Calculated properties

Sr2AuSb (space group Fm-3m) was studied in r²SCAN+rVV10, where its volume equals 30.1 Å³/atom.

Within PBEsol, L12 GaFe₃ (space group No. 221) is found to have a frequency of the lowest Γ-point optical mode (negative values denote imaginary frequencies) of 193.6 cm⁻¹.

amorphous 73Al₂O₃–27Nb₂O₅ (mol%) was studied in r²SCAN+rVV10 (remark: a learned potential made the glass), where its Cahill–Pohl κ_min at 300 K equals 1.3 W m⁻¹ K⁻¹, its high-temperature limit of the Cahill-Pohl minimum thermal conductivity equals 1.6 W m⁻¹ K⁻¹, its longitudinal elastic wave speed equals 6.79 km/s and its S-wave velocity equals 3.76 km/s.

In₄MnMgSe₈ (space group No. 160) (at 600 K) was studied in r²SCAN+rVV10, where its third-order anharmonic force in classically sampled thermal configurations as a percent of the harmonic force equals 29, its percentage contribution of four-phonon processes to the scattering of heat-carrying phonons equals 15 and its percentage contribution of tunneling to thermal conductivity equals 18.

Within r2SCAN, Sn₂La₄O (space group No. 11) is found to have an E_form of -1.48 eV/atom.

Within r²SCAN with HSE06 band edges, Hf on In2AsP(001) (remark: this method failed a lab check: a barrier's change between two contacts on one III–V crystal; this method failed a lab check: a barrier's change between two nitrides or other such compounds on Si or Ge) is found to have an E_c − E_F at the interface of -0.11 eV and an E_F − E_v at the interface of 0.86 eV.

The (10-10) facet of Sn₂RuLa₆ (space group No. 189) (7.3 Å film) was studied in r2SCAN, where its E_vac − E_F equals 2.70 eV.

NbPt (space group P2/m) was studied in HISS, where its frequency of the lowest Γ-point optical mode (negative values denote imaginary frequencies) equals 87.38 cm⁻¹.

Ba4Y2Cu6NiO15 (space group Cm) was studied in r²SCAN+U, where its Ba 5p orbital occupancy per atom equals 5.9, its E_F-referenced center of mass of the occupied Ba 5p partial DOS equals -10.95 eV, its Y 4d orbital occupancy per atom equals 1.2, its E_F-referenced center of mass of the occupied Y 4d partial DOS equals -3.30 eV, its Cu 3d orbital occupancy per atom equals 9.2 and its E_F-referenced center of mass of the occupied Cu 3d partial DOS equals -3.91 eV.

Sn4S3Te (space group C2/m) was studied in PET-OMat-S (machine-learned potential), where its volume equals 26.8 Å³/atom.

Within r²SCAN+rVV10, TiSnS3 (space group Pnma) is found to have a u_rms(Ti) along a at 298 K of 0.131 Å, a b-axis RMS displacement of Ti at 298 K of 0.121 Å, an rms vibrational amplitude of titanium in the c direction at 298 K of 0.109 Å, a u_rms(Sn) along a at 298 K of 0.144 Å, a b-axis RMS displacement of Sn at 298 K of 0.118 Å and an rms vibrational amplitude of tin in the c direction at 298 K of 0.204 Å.

Within HISS, the V_Se⁰ defect (site 5 of 5) in Zn₅MgSSe₅ (space group No. 8) (36-atom cell) is found to have a calculated maximum bandgap in the neighbourhood of the Fermi energy of 2.811 eV and a calculated energy gap between occupied and unoccupied states of 2.811 eV.

Within r2SCAN, GaZn₅La₆ (space group No. 65) is found to have an E_form of -0.38 eV/atom.

Y17Al12 (space group I-43m) was studied in r2SCAN, where its unscreened Drude ħω_p equals 1.13 eV, its lowest plasmon frequency equals 13.31 eV, its −Re(ε)/Im(ε) at a wavelength of 633 nm equals 0.17, its fraction of incident sunlight absorbed by an opaque specimen equals 39 %, its light transmittance τ_v of a 10 nm layer equals 22 % and its mean imaginary part of the interband dielectric function from 800 to 2500 nm equals 50.

Within HSE06 + SOC, holes in hexagonal Na3Bi (space group P63/mmc) is found to have a maximum PF/τ at 300 K of 5.5 ×10¹⁰ W/(m K² s), a maximum PF/τ at 600 K of 16 ×10¹⁰ W/(m K² s) and a maximum PF/τ at 900 K of 29 ×10¹⁰ W/(m K² s).

Within r²SCAN with HSE06 band edges, B on N's site in Si2ON2 (space group Cmc21) (remark: further charges may be stable) is found to have a no. of unpaired e⁻ (charge -2) of 0.00.